First-principles data

compound	space group	case	functional	result
Mg2SeS	R-3m	electrons	r2SCAN with spin–orbit coupling	Seebeck coefficient S at T = 600 K and doping concentration 1e+18 cm⁻³ -539 μV K⁻¹; Seebeck coefficient S at T = 600 K and doping concentration 1e+19 cm⁻³ -342 μV K⁻¹; Seebeck coefficient S at T = 600 K and doping concentration 1e+20 cm⁻³ -159 μV K⁻¹; Seebeck coefficient S at T = 600 K and doping concentration 1e+21 cm⁻³ -46 μV K⁻¹
Al1 B2 Co5 Fe2	No. 127	-	r²SCAN	EFG V_zz (Fe) 1.59 ×10²¹ V/m²; EFG asymmetry parameter η at the Fe site 0.05; EFG V_zz (Al) -0.19 ×10²¹ V/m²; EFG asymmetry parameter η at the Al site 0.00; Al NQCC (absolute value) 0.687 MHz; max. NQR freq. (Al) 0.206 MHz